Computed values

r2SCAN+rVV10 gives KTlCeBr$_{6}$ (P4$_{2}$nm, #102) a formation energy of -1.61 eV/atom.

LAK gives MgCdH$_{4}$F$_{8}$ (F222, #22) (remark: doubtful: it includes the strain energy of another functional's geometry) a formation energy of -2.35 eV/atom.

r2SCAN+rVV10 gives MgPdInSb$_{3}$ (P3m1, #156) a formation energy of -0.31 eV/atom.

PBEsol gives CuGa$_{3}$Bi$_{2}$Se$_{2}$ (P$\bar{4}$m2, #115) a formation energy of -0.13 eV/atom.

r2SCAN predicts that V$_{3}$Ir$_{2}$Ga$_{3}$ (P$\bar{6}$2m, #189) has a formation energy of -0.41 eV/atom.

optB86b-vdW predicts that Ba3ThSe7 (Imm2) has a formation energy of -1.71 eV/atom.

vdW-DF2 predicts that In$_{2}$CoAu$_{3}$Sn$_{3}$ (P3m1, #156) (remark: not the ground state; doubtful: it includes the strain energy of another functional's geometry) has a formation energy of 0.15 eV/atom.

LDA gives NbW$_{3}$RuC$_{5}$ (P3m1, #156) (remark: doubtful: it includes the strain energy of another functional's geometry) a formation energy of -0.09 eV/atom.

SCAN gives Rb3InI4 (Cmmm) (remark: doubtful: it includes the strain energy of another functional's geometry) a formation energy of -1.51 eV/atom.

r2SCAN gives Ra$_{3}$EuNb$_{2}$O$_{9}$ (P$\bar{3}$m1, #164) a formation energy of -3.14 eV/atom.

r2SCAN gives MgZnTi$_{2}$O$_{6}$ (C2/c, #15) a formation energy of -2.85 eV/atom.

PBEsol+D3(BJ) predicts that Mg2Cd5S7 (R3m) (remark: doubtful: it includes the strain energy of another functional's geometry) has a formation energy of -0.88 eV/atom.

r2SCAN predicts that Mo$_{6}$Cr$_{7}$ (R$\bar{3}$m, #166) has a formation energy of 0.27 eV/atom.

AM05 predicts that PrB$_{6}$ (Pm$\bar{3}$m, #221) has a formation energy of -0.48 eV/atom.

r2SCAN+U predicts that Ce$_{2}$Th$_{3}$O$_{9}$ (I$\bar{4}$m2, #119) has a formation energy of -4.07 eV/atom.

PET-OMat-S (machine-learned potential) predicts that Ta$_{3}$CrMo$_{2}$Co$_{3}$Pt$_{3}$ (P$\bar{1}$, #2) has a formation energy of -0.28 eV/atom.

r2SCAN gives Ba3SrCd4Sb4Br4 (Pm) (remark: doubtful: it includes the strain energy of another functional's geometry) a formation energy of -1.37 eV/atom.

LDA gives FeNi$_{4}$Cu$_{2}$ (C2/m, #12) (remark: doubtful: it includes the strain energy of another functional's geometry) a formation energy of 0.03 eV/atom.

r2SCAN+rVV10 predicts that K$_{2}$CaCu$_{2}$Cl$_{6}$ (C2/m, #12) has a formation energy of -1.79 eV/atom.

r2SCAN predicts that CaTm$_{2}$S$_{4}$ (Pnma, #62) has a formation energy of -2.44 eV/atom.

rVV10 gives C$_{18}$Cl$_{12}$ (C2/c, #15) a formation energy of -0.08 eV/atom.

PET-MAD-S 1.6 (machine-learned potential) gives Cd$_{3}$Be$_{3}$Se$_{5}$Te (P3m1, #156) a formation energy of -0.69 eV/atom.

r2SCAN+SOC predicts that LuAgSn (P6$_{3}$mc, #186) has a formation energy of -0.56 eV/atom.

HSE06 gives Hf$_{3}$Zr$_{3}$Ru$_{4}$Ir$_{2}$ (Pmma, #51) (periodic 2/2 multilayer) a formation energy of -0.96 eV/atom.